Computed values

DFT (r2SCAN) gives Pd15Cu4In [P4/mmm] a number of electrons in occupied 5p states per In atom of 1.9 and a barycentre of the filled part of the In 5p band referenced to the Fermi energy of -3.78 eV.